{"compound": "BiMg₂O₄", "space_group": "Fd3̄m", "method": "r2SCAN meta-GGA", "11 component of the elastic stiffness tensor in Voigt notation [GPa]": 172, "12 component of the elastic stiffness tensor in Voigt notation [GPa]": 115, "44 component of the elastic stiffness tensor in Voigt notation [GPa]": 58.4}